DFT results

When a vacant yttrium site in half-Heusler yttrium platinum antimonide (growth conditions most conducive to defect formation) is calculated with r²SCAN with HSE06 band edges, the E_form at the VBM (q = 0) is 2.21 eV, the E_form at the VBM (q = -1) is 2.23 eV, the E_form at the VBM (q = -2) is 2.27 eV and the E_form at the VBM (q = -3) is 2.38 eV.